Simulation summary

| crystal | space group | theory | imaginary part of the dielectric constant due to interband transitions at 3 eV | imaginary part of the dielectric constant due to interband transitions at 5 eV |
|---|---|---|---|---|
| MgNi3Rh3P4 | P-6m2 | r2SCAN | 12 | 8.8 |